First-principles data

SrSnSi (C2/m) by r²SCAN -> plasma frequency 1.66 eV, √⟨v_F²⟩ 4.58 ×10⁵ m/s, product of resistivity and mean free path 87.7 ×10⁻¹⁶ Ω m², lowest plasma frequency ω_p 1.24 eV, largest principal plasma frequency 2.17 eV, resistivity–mean free path product along the best axis 58.0 ×10⁻¹⁶ Ω m²
La5Pd2Pt5 (C2/m) by r²SCAN -> plasma frequency 2.92 eV, √⟨v_F²⟩ 3.63 ×10⁵ m/s, product of resistivity and mean free path 22.8 ×10⁻¹⁶ Ω m², lowest plasma frequency ω_p 2.64 eV, largest principal plasma frequency 3.14 eV, resistivity–mean free path product along the best axis 20.6 ×10⁻¹⁶ Ω m²
RhLaPO (P4/nmm) by r²SCAN -> plasma frequency 3.42 eV, √⟨v_F²⟩ 5.02 ×10⁵ m/s, product of resistivity and mean free path 21.9 ×10⁻¹⁶ Ω m², lowest plasma frequency ω_p 0.28 eV, largest principal plasma frequency 4.18 eV, resistivity–mean free path product along the best axis 14.7 ×10⁻¹⁶ Ω m²
intermetallic SrRuZn2Ga (P4/mmm) by r²SCAN -> plasma frequency 4.26 eV, √⟨v_F²⟩ 7.03 ×10⁵ m/s, product of resistivity and mean free path 20.9 ×10⁻¹⁶ Ω m², lowest plasma frequency ω_p 3.85 eV, largest principal plasma frequency 4.98 eV, resistivity–mean free path product along the best axis 15.4 ×10⁻¹⁶ Ω m²
intermetallic Hf3Al7 (C2/m) by r²SCAN -> plasma frequency 4.21 eV, √⟨v_F²⟩ 5.64 ×10⁵ m/s, product of resistivity and mean free path 16.7 ×10⁻¹⁶ Ω m², lowest plasma frequency ω_p 4.14 eV, largest principal plasma frequency 4.32 eV, resistivity–mean free path product along the best axis 16.2 ×10⁻¹⁶ Ω m²
NiRh5Zn6 (Immm) by r²SCAN -> plasma frequency 5.82 eV, √⟨v_F²⟩ 6.35 ×10⁵ m/s, product of resistivity and mean free path 9.85 ×10⁻¹⁶ Ω m², lowest plasma frequency ω_p 5.54 eV, largest principal plasma frequency 6.12 eV, resistivity–mean free path product along the best axis 9.11 ×10⁻¹⁶ Ω m²
intermetallic CaIr2Zn3 (P6/mmm) by r²SCAN -> plasma frequency 4.29 eV, √⟨v_F²⟩ 4.79 ×10⁵ m/s, product of resistivity and mean free path 15.8 ×10⁻¹⁶ Ω m², lowest plasma frequency ω_p 2.23 eV, largest principal plasma frequency 6.74 eV, resistivity–mean free path product along the best axis 7.60 ×10⁻¹⁶ Ω m²
Zr2Ti3Ge4 (P21/c) by r²SCAN -> plasma frequency 2.52 eV, √⟨v_F²⟩ 2.59 ×10⁵ m/s, product of resistivity and mean free path 21.5 ×10⁻¹⁶ Ω m², lowest plasma frequency ω_p 2.10 eV, largest principal plasma frequency 2.80 eV, resistivity–mean free path product along the best axis 17.8 ×10⁻¹⁶ Ω m²
calcium scandium hafnium phosphide (Ca3ScHf2P6) (C2/m) by r²SCAN -> plasma frequency 2.74 eV, √⟨v_F²⟩ 5.29 ×10⁵ m/s, product of resistivity and mean free path 36.4 ×10⁻¹⁶ Ω m², lowest plasma frequency ω_p 2.10 eV, largest principal plasma frequency 3.01 eV, resistivity–mean free path product along the best axis 29.9 ×10⁻¹⁶ Ω m²
intermetallic YMgCuAu (F-43m) by r²SCAN -> plasma frequency 5.95 eV, √⟨v_F²⟩ 6.90 ×10⁵ m/s, product of resistivity and mean free path 10.0 ×10⁻¹⁶ Ω m²
intermetallic Ba3In4Sn7 (C2/m) by r²SCAN -> plasma frequency 3.39 eV, √⟨v_F²⟩ 6.30 ×10⁵ m/s, product of resistivity and mean free path 29.4 ×10⁻¹⁶ Ω m², lowest plasma frequency ω_p 1.98 eV, largest principal plasma frequency 4.04 eV, resistivity–mean free path product along the best axis 22.8 ×10⁻¹⁶ Ω m²
intermetallic MnIr2 (Cm) by r²SCAN -> plasma frequency 3.51 eV, √⟨v_F²⟩ 3.24 ×10⁵ m/s, product of resistivity and mean free path 14.6 ×10⁻¹⁶ Ω m², lowest plasma frequency ω_p 2.06 eV, largest principal plasma frequency 4.57 eV, resistivity–mean free path product along the best axis 9.81 ×10⁻¹⁶ Ω m²
intermetallic SrPdZn (P63/mmc) by r²SCAN -> plasma frequency 5.22 eV, √⟨v_F²⟩ 8.14 ×10⁵ m/s, product of resistivity and mean free path 15.2 ×10⁻¹⁶ Ω m², lowest plasma frequency ω_p 3.94 eV, largest principal plasma frequency 5.76 eV, resistivity–mean free path product along the best axis 12.8 ×10⁻¹⁶ Ω m²
rubidium tin bromide (Rb3Sn4Br12) (Im-3) by r²SCAN+rVV10 -> plasma frequency 1.99 eV, √⟨v_F²⟩ 6.46 ×10⁵ m/s, product of resistivity and mean free path 82.4 ×10⁻¹⁶ Ω m²
Mg8Ni2In (C2/m) by r²SCAN -> plasma frequency 4.93 eV, √⟨v_F²⟩ 7.06 ×10⁵ m/s, product of resistivity and mean free path 15.4 ×10⁻¹⁶ Ω m², lowest plasma frequency ω_p 4.10 eV, largest principal plasma frequency 5.53 eV, resistivity–mean free path product along the best axis 13.0 ×10⁻¹⁶ Ω m²
Ba6P2Br3Cl (C2/m) by r²SCAN+rVV10 -> plasma frequency 2.85 eV, √⟨v_F²⟩ 5.55 ×10⁵ m/s, product of resistivity and mean free path 34.9 ×10⁻¹⁶ Ω m², lowest plasma frequency ω_p 2.75 eV, largest principal plasma frequency 2.96 eV, resistivity–mean free path product along the best axis 32.5 ×10⁻¹⁶ Ω m²
Ca3Cu2Ge4 (C2/m) by r²SCAN -> plasma frequency 3.62 eV, √⟨v_F²⟩ 5.28 ×10⁵ m/s, product of resistivity and mean free path 22.1 ×10⁻¹⁶ Ω m², lowest plasma frequency ω_p 2.26 eV, largest principal plasma frequency 4.22 eV, resistivity–mean free path product along the best axis 15.8 ×10⁻¹⁶ Ω m²
intermetallic Sr7Al10 (R-3m) by r²SCAN -> plasma frequency 2.01 eV, √⟨v_F²⟩ 3.57 ×10⁵ m/s, product of resistivity and mean free path 46.5 ×10⁻¹⁶ Ω m², lowest plasma frequency ω_p 1.77 eV, largest principal plasma frequency 2.11 eV, resistivity–mean free path product along the best axis 42.5 ×10⁻¹⁶ Ω m²
titanium manganese germanide (Ti2MnGe2) (P4/mbm) by r²SCAN -> plasma frequency 3.10 eV, √⟨v_F²⟩ 3.41 ×10⁵ m/s, product of resistivity and mean free path 18.1 ×10⁻¹⁶ Ω m², lowest plasma frequency ω_p 3.10 eV, largest principal plasma frequency 3.11 eV, resistivity–mean free path product along the best axis 17.3 ×10⁻¹⁶ Ω m²
cesium copper molybdenum bromide (CsCu2MoBr8) (C2/m) by r²SCAN+U+rVV10 -> plasma frequency 0.46 eV, √⟨v_F²⟩ 1.08 ×10⁵ m/s, product of resistivity and mean free path 263 ×10⁻¹⁶ Ω m², lowest plasma frequency ω_p 0.28 eV, largest principal plasma frequency 0.68 eV, resistivity–mean free path product along the best axis 133 ×10⁻¹⁶ Ω m²
lithium holmium germanide (LiHoGe) (P-62m) by r²SCAN -> plasma frequency 0.86 eV, √⟨v_F²⟩ 3.82 ×10⁵ m/s, product of resistivity and mean free path 283 ×10⁻¹⁶ Ω m², lowest plasma frequency ω_p 0.60 eV, largest principal plasma frequency 1.22 eV, resistivity–mean free path product along the best axis 162 ×10⁻¹⁶ Ω m²
intermetallic HfTaSn (I4/mmm) by r²SCAN -> plasma frequency 3.74 eV, √⟨v_F²⟩ 5.19 ×10⁵ m/s, product of resistivity and mean free path 18.9 ×10⁻¹⁶ Ω m², lowest plasma frequency ω_p 3.64 eV, largest principal plasma frequency 3.79 eV, resistivity–mean free path product along the best axis 18.6 ×10⁻¹⁶ Ω m²
calcium palladium boride (Ca2Pd6B) (Fm-3m) by r²SCAN -> plasma frequency 4.06 eV, √⟨v_F²⟩ 6.75 ×10⁵ m/s, product of resistivity and mean free path 21.2 ×10⁻¹⁶ Ω m²
zirconium gold indium carbide (Zr4AuInC2) (P-6m2) by r²SCAN -> plasma frequency 3.42 eV, √⟨v_F²⟩ 4.16 ×10⁵ m/s, product of resistivity and mean free path 20.1 ×10⁻¹⁶ Ω m², lowest plasma frequency ω_p 1.59 eV, largest principal plasma frequency 4.04 eV, resistivity–mean free path product along the best axis 15.0 ×10⁻¹⁶ Ω m²